Calculated properties

Within r²SCAN+rVV10, Ge₃H₂Y₃ (No. 63) is found to have a highest plasma frequency of any direction of 3.64 eV and a difference between the highest and the lowest plasma frequency of 2.27 eV.
Within r²SCAN+rVV10, AsTe₂Zr₂ (No. 166) is found to have a highest plasma frequency of any direction of 4.24 eV and a mean plasma frequency within the layers of 4.24 eV.
Within r²SCAN+rVV10, La2H5 (R-3m) is found to have a highest plasma frequency of any direction of 2.58 eV and a difference between the highest and the lowest plasma frequency of 1.83 eV.
PdSeTe (No. 156) was studied in r²SCAN+rVV10, where its highest plasma frequency of any direction equals 5.16 eV and its mean plasma frequency within the layers equals 5.16 eV.
Within r²SCAN+rVV10, AsSn₂ (No. 164) is found to have a highest plasma frequency of any direction of 9.21 eV.
Within r²SCAN+rVV10, Lu3Ir2Si3 (Cmcm) is found to have a highest plasma frequency of any direction of 2.80 eV and a difference between the highest and the lowest plasma frequency of 1.16 eV.
Within r²SCAN+rVV10, thorium dicarbide (ThC₂) (No. 15) is found to have a highest plasma frequency of any direction of 5.87 eV and a difference between the highest and the lowest plasma frequency of 3.50 eV.
Within r²SCAN+rVV10, AuH₇K₃Pd₂ (No. 123) is found to have a highest plasma frequency of any direction of 4.86 eV and a difference between the highest and the lowest plasma frequency of 0.19 eV.
P₃Te₄Zr₅ (No. 164) was studied in r²SCAN+rVV10, where its highest plasma frequency of any direction equals 3.64 eV and its difference between the highest and the lowest plasma frequency equals 2.91 eV.
LuIrSn (P-62m) was studied in r²SCAN+rVV10, where its highest plasma frequency of any direction equals 5.02 eV and its difference between the highest and the lowest plasma frequency equals 1.99 eV.